DFT results

According to r2SCAN+rVV10, KAg$_3$Br$_6$ (Cmmm) has a nearest neighbours (Ag–Br) of 2.56 Å and a nearest neighbours (K–Br) of 3.29 Å. At the r2SCAN+U level, LiCrF$_4$ (I4$_1$md) shows a magnetisation of 0.56 T.